DFT results

Q: What does r²SCAN with spin-orbit coupling give for tetragonal IrCaGe3 (space group I4mm)?
A: The mean spin-splitting energy ⟨ΔE⟩ at E_F (r²SCAN) is 167 meV.